Simulation summary

Q: What does G0W0@HSE06 give for olivine cadmium orthogermanate (on the r2SCAN structure)?
A: The calculated band gap is 3.78 eV.
In experiments on Cd2GeO4 (Pnma), the band gap is 3.15 eV (indirect).

Q: What does HSE06+D3 give for CsZnInAs2 [I-4m2]?
A: The calculated band gap is 0.74 eV.

Task: estimate the DFT-HSE06 result for LaCuW₂O₈ [P1̄, No. 2].
Answer: calculated band gap 2.66 eV

Task: estimate the DFT-HSE06 result for LiIrPt₂ [Cmmm, No. 65].
Answer: calculated band gap 0.00 eV